orthorhombic Mg₂CdZnTe₄ in Amm2, orthorhombic, neutral Te monovacancy (next to 1 Cd, 2 Mg and 1 Zn), 48-atom cell, from the pure elements; AM05 (remark: doubtful: it includes the strain energy of another functional's geometry); formation enthalpy: 2.79 eV
rhombohedral BaNi₂In in R3̄m, rhombohedral; r2SCAN meta-GGA; DOS(E_F): 0.59 per eV per atom